First-principles data

crystal & space group & system & method & (0/2−) defect level above the top of the valence band [eV] & (0/2−) defect level below the bottom of the conduction band [eV] \\
\hline
AgCuZnSiTe$_{4}$ & I$\bar{4}$ & Te-site vacancy (V$_{Te}$) & r2SCAN+rVV10 with HSE06 band edges & 0.72 & 0.26 \\